[MACE-MPA-0 (machine-learned potential)] Sc5Al3N8 (P2/m): cell volume = 166.1 Å³, number of formula units Z = 1
[DFT (r2SCAN)] BaAs2O6 (Fd-3m): cell volume (Z = 8) = 859.0 Å³, volume per atom = 11.93 Å³
[GAM] Y-Cd-Al compound YCd2Al2 (I4/mmm): cell volume = 216.5 Å³, number of formula units Z = 2
[PET-MAD-S 1.6+D3(BJ) (machine-learned potential)] AgHV2O6 (R3): cell volume (hexagonal axes, Z = 3) = 316.0 Å³
[DFT (r2SCAN)] yttrium germanide Y2Ge (P-3m1): cell volume = 95.22 Å³, number of atoms in the cell = 3, volume per atom = 31.74 Å³
[r²SCAN+rVV10] 3R-MoSe2 (R3m): cell volume (hexagonal axes) = 185.8 Å³, number of formula units Z = 3
[PET-OMAD-S (machine-learned potential)] Pb2CdS2Se (P-3m1): cell volume = 146.2 Å³, number of atoms in the cell = 6
[HSEsol] Zr3SiP (Cmcm): cell volume (20 atoms) = 384.0 Å³